Computed values

Formula; Space group; Method; Result
hexagonal CaH2; -; DFT (r2SCAN); "conventional cell volume 66.66 Å³; number of formula units Z 2; volume per atom 11.11 Å³"
Au5AgAl; P4/mmm, No. 123; PET-OMAD-S (machine-learned potential); "unit cell volume 121.4 Å³; number of formula units Z 1; volume per atom 17.34 Å³"
NiAs-type SnCu; P6_3/mmc, No. 194; PET-MAD-S 1.6 (machine-learned potential); "unit cell volume 74.73 Å³; number of formula units Z 2; volume per atom 18.68 Å³"
Au6InSn; Cmmm; DFT (r2SCAN); "cell volume V (16 atoms) 307.9 Å³; volume per atom 19.24 Å³"
Ca2Pt2Ge; C2/c, No. 15; DFT (LDA); "unit cell volume (20 atoms) 399.0 Å³; volume per atom 19.95 Å³"
NaTlTe2; P-4m2; DFT (PBEsol); cell volume (Z = 1) 156.5 Å³
W2AlC; P63/mmc; vdW-DF3-opt1; unit cell volume (Z = 2) 105.8 Å³
Cd2STe; I-42d; Stillinger-Weber (force field); "unit cell volume 465.2 Å³; number of formula units Z 4"
RbMgH2F; P4/mmm, No. 123; PET-OMAD-S (machine-learned potential); unit-cell volume (Z = 1) 67.61 Å³
LaScRhSi2; I-4m2; DFT (r2SCAN); cell volume V (Z = 2) 195.8 Å³
Sn2PtS6; C2/m, No. 12; HSE06+D3; "unit-cell volume 395.1 Å³; number of formula units Z 2"
KAlTiO4; P31c; DFT (r2SCAN); "unit cell volume 229.2 Å³; number of formula units Z 2; volume per atom 16.37 Å³"
Cd3B2Ge3C2; P-6m2, No. 187; DFT (r2SCAN); "volume of the conventional unit cell 156.2 Å³; number of atoms in the cell 10"
LuZnFeO4; R3m, No. 160; DFT (PBEsol); "conventional cell volume (hexagonal axes) 245.4 Å³; number of atoms in the cell 21"
Pt2Ge3; Pnma; PET-OMAD-S (machine-learned potential); "unit cell volume (20 atoms) 345.6 Å³; volume per atom 17.28 Å³"
GeSnSeTe; P63mc; rev-vdW-DF2; "cell volume 273.3 Å³; number of atoms in the cell 8"
AlAsO4; P3_121, No. 152; DFT (PBE); volume of the conventional unit cell (Z = 3) 262.8 Å³
CsLiClBr; R3m, No. 160; DFT (PBE); "cell volume (hexagonal axes) 373.3 Å³; number of formula units Z 3; volume per atom 31.11 Å³"
Ti2Mo2GeC3; P6_3/mmc, No. 194; DFT (r2SCAN); "cell volume 183.7 Å³; number of formula units Z 2"
ZrSi2N4; P2_1/m, No. 11; GFN1-xTB (tight binding); "conventional cell volume (Z = 2) 179.9 Å³; volume per atom 12.85 Å³"
Hg4MnTe5; I-4, No. 82; r²SCAN+rVV10; cell volume (Z = 2) 678.2 Å³
Ir5CuAl4; P4/mmm, No. 123; SevenNet-0 (machine-learned potential); conventional cell volume (Z = 1) 137.0 Å³
K2Y2TiS6; C2/m; r²SCAN+rVV10; "cell volume V 564.1 Å³; number of atoms in the cell 22; volume per atom 25.64 Å³"
RuAu5Zn6; Cmmm, No. 65; DFT (r2SCAN); volume of the conventional unit cell (24 atoms) 365.3 Å³